Simulation summary

HSE gives the complex formed by an O monovacancy and Hf-site Sr in HfZrO4 (hafnium zirconate) (Pc, No. 7) (chemically ordered alloy) a total magnetic moment in charge state 0 of 0 μ_B, a total magnetic moment in charge state -1 of 1 μ_B, a total magnetic moment in charge state -2 of 0 μ_B and a total magnetic moment in charge state -4 of 0 μ_B. HSE gives Cl on S's site next to a vacancy of S in zinc-blende ZnS (F-43m) (remark: the host may rearrange around Cl_S–v_S(0)) a total magnetic moment in charge state 0 of 1 μ_B. HSE gives the complex formed by Ca-site Y and Ca-site Na in CaF2 (calcium difluoride) (Fm-3m, No. 225) (remark: the host may rearrange around Na_Ca–Y_Ca(-2)) a total magnetic moment in charge state -2 of 0 μ_B. HSE gives the complex formed by an Al monovacancy and Al-site Ca in 2H-aluminium nitride (remark: Ca_Al–v_Al can rearrange into a lower defect) a total magnetic moment in charge state -2 of 2 μ_B and a total magnetic moment in charge state -3 of 1 μ_B. HSE predicts that the complex formed by a N monovacancy and N-site C in BN (boron nitride) (F-43m, No. 216) (remark: C_N–v_N can rearrange into a lower defect) has a total magnetic moment in charge state +2 of 0 μ_B, a total magnetic moment in charge state +1 of 1 μ_B, a total magnetic moment in charge state 0 of 0 μ_B, a total magnetic moment in charge state -1 of 1 μ_B and a total magnetic moment in charge state -2 of 0 μ_B. HSE gives Si on N's site in beta-Si3N4 (P63/m) a total magnetic moment in charge state +2 of 1 μ_B, a total magnetic moment in charge state +1 of 0 μ_B and a total magnetic moment in charge state -1 of 0 μ_B. HSE gives a C-on-Si antisite defect in 3C-carborundum (F-43m, No. 216) a total magnetic moment in charge state 0 of 0 μ_B. HSE predicts that the complex formed by Hf-site Zr and Hf-site Al in ferroelectric orthorhombic hafnium(IV) oxide has a total magnetic moment in charge state +1 of 2 μ_B, a total magnetic moment in charge state 0 of 1 μ_B and a total magnetic moment in charge state -1 of 0 μ_B.